Compound  Space group  Functional  C_abs/V of a small sphere in water (400–700 nm) [μm²/μm³]  C_abs/V of a small sphere in water (700–1350 nm) [μm²/μm³]
RuIrGa2  P4/mmm  DFT-r2SCAN  15  10
Al3Pd4Mn  R-3m, no. 166  DFT-r2SCAN  32  4.1
Bi2NiSc4  I4/mcm, no. 140  DFT-r2SCAN  13  4.9
Sn4Au3PdBa2  P-4m2, no. 115  DFT-r2SCAN  23  6.5
Cu8TeS5  F-43m, no. 216  DFT-r2SCAN  12  24
Ga6InZn  Pmm2, no. 25  DFT-r2SCAN  5.6  5.5
In4Mg6Sr  P-6m2, no. 187  DFT-r2SCAN  9.6  4.0
Ta3NbOs2  Cmmm  DFT-r2SCAN  8.7  3.0
AuPd4Te8  R-3m, no. 166  r2SCAN+rVV10  23  4.6
In2Ag2Ca2Ba  R-3m, no. 166  DFT-r2SCAN  32  5.0
AlInPd4Y2  P-3m1, no. 164  DFT-r2SCAN  28  4.7
SrPd3CuB  P6/mmm  DFT-r2SCAN  19  6.5
BaAg2Au  R-3m  DFT-r2SCAN  36  6.5
Pt7YP2  I4/mmm, no. 139  DFT-r2SCAN  12  4.5
Zn4Cu3  P63/m, no. 176  DFT-r2SCAN  21  1.1
GaLa3N  Imma, no. 74  r2SCAN+rVV10  22  4.4